{"formula": "Sr11Ca3", "sg": "Immm, #71", "xc": "r2SCAN meta-GGA", "volume [Å³/atom]": 55.0}
{"formula": "Zr3Ti6CN2", "sg": "C2/m, #12", "xc": "PET-MAD-S 1.6 (machine-learned potential)", "volume [Å³/atom]": 15.3}
{"formula": "Al3PAs2", "sg": "Imm2, #44", "case": "biaxially strained by -3% in the (001) plane", "xc": "PET-OMat-S (machine-learned potential)", "volume [Å³/atom]": 21.9}
{"formula": "FePdCl6", "sg": "C2/c, #15", "xc": "r2SCAN+U+rVV10", "volume [Å³/atom]": 23.0}
{"formula": "RaGdMn2O5", "sg": "P4/mmm, #123", "xc": "r2SCAN+U", "volume [Å³/atom]": 13.5}
{"formula": "Sr4Zn", "sg": "Pm-3m", "xc": "r2SCAN meta-GGA", "volume [Å³/atom]": 50.1}
{"formula": "Hf6InAl", "sg": "P4/mmm", "xc": "r2SCAN meta-GGA", "volume [Å³/atom]": 20.8}
{"formula": "Hf2ZrGeN4O2", "sg": "P4mm, #99", "case": "(2+2) SL", "xc": "r2SCAN meta-GGA", "volume [Å³/atom]": 16.3}
{"formula": "Sc12Co6Sn", "sg": "Im-3, #204", "xc": "r2SCAN meta-GGA", "volume [Å³/atom]": 19.1}
{"formula": "epsilon-iron monosilicide", "sg": "P213, #198", "xc": "r2SCAN+D3", "volume [Å³/atom]": 10.5}
{"formula": "MgAu5In4", "sg": "P1, #1", "xc": "r2SCAN meta-GGA", "volume [Å³/atom]": 21.2}
{"formula": "BaSn2Br6", "sg": "P-31m, #162", "xc": "r2SCAN meta-GGA", "volume [Å³/atom]": 38.9}
{"formula": "cadmium gallate spinel", "xc": "r2SCAN meta-GGA", "volume [Å³/atom]": 11.4}
{"formula": "NaMnC", "sg": "P4/nmm", "xc": "r2SCAN meta-GGA", "volume [Å³/atom]": 13.1}
{"formula": "Cs3AgZnGaSb3", "sg": "P-6, #174", "xc": "HSE06+D3", "volume [Å³/atom]": 35.0}
{"formula": "GeTeS", "sg": "Pmmn, #59", "xc": "r2SCAN+rVV10", "volume [Å³/atom]": 27.2}
{"formula": "LiSmS2", "sg": "R-3m, #166", "xc": "MACE-MPA-0 (machine-learned potential)", "volume [Å³/atom]": 21.5}
{"formula": "CsPb26Se26Br", "sg": "Fm-3m, #225", "xc": "r2SCAN meta-GGA", "volume [Å³/atom]": 30.1}
{"formula": "TaVGe", "sg": "P4/nmm, #129", "xc": "PET-OMAD-S (machine-learned potential)", "volume [Å³/atom]": 14.9}
{"formula": "ordered Ga0.6Al0.4Sb", "sg": "I-4m2, #119", "xc": "r2SCAN meta-GGA", "volume [Å³/atom]": 29.1}
{"formula": "Ba3CaPd", "sg": "Cm, #8", "xc": "BEEF-vdW", "volume [Å³/atom]": 46.0}
{"formula": "CaLaCrWO6", "sg": "Pc, #7", "xc": "r2SCAN+U", "volume [Å³/atom]": 12.0}
{"formula": "In2HfF6", "sg": "P-3m1, #164", "xc": "r2SCAN+rVV10", "volume [Å³/atom]": 20.1}
{"formula": "AlMoO3", "sg": "P21/c, #14", "xc": "r2SCAN+U", "volume [Å³/atom]": 9.9}